DFT results

When rhombohedral Rb3CuS2 in R-3c is calculated with r2SCAN+rVV10, the mean atomic volume is 34 Å^3/atom.